Simulation summary

Formula, Space group, System, Method, Result
barium gold americium selenide BaAuAmSe3, "Cmcm, #63", -, r2SCAN+rVV10, total magnetic moment per atom 1.00 Bohr magnetons per atom
Ca2AsI, P3m1, +1.12% shear strain between [0001] and [1-100], HSE06@PBE, calculated minimum direct energy gap 2.798 eV